Simulation summary

When rhombohedral MoRuN2 [R-3m] is calculated with r2SCAN meta-GGA, the unit cell volume (hexagonal axes, Z = 3) is 118.6 Å³.

We ran PET-OMAD-S (machine-learned potential) on cubic AgYLi2 [F-43m] and found that its unit cell volume (16 atoms) is 323.6 Å³.

We ran r2SCAN+rVV10 on tetragonal ZnLi2SiTe4 [I-4] and found that its unit cell volume is 460.8 Å³ and its number of atoms in the cell is 16.

When V5RuGe2 [P-4m2] is calculated with r2SCAN+SOC, the unit cell volume (8 atoms) is 105.4 Å³ and the volume per atom is 13.17 Å³.

We ran HSE06 hybrid DFT on triclinic NiCo3Ti2SiGe3 [P1] and found that its unit cell volume is 132.6 Å³ and its number of atoms in the cell is 10.

When hP6-WB2 is calculated with PET-MAD-S 1.6 (machine-learned potential), the unit cell volume (Z = 2) is 56.52 Å³.

When tetragonal ordered Sn0.1Ge0.3Si0.6 [I-4m2] is calculated with DFT (PBEsol), the unit cell volume (20 atoms) is 440.8 Å³ and the volume per atom is 22.04 Å³.

When monoclinic V2TiC2 [C2/m] is calculated with HSE06 hybrid DFT, the unit cell volume (10 atoms) is 108.2 Å³ and the volume per atom is 10.82 Å³.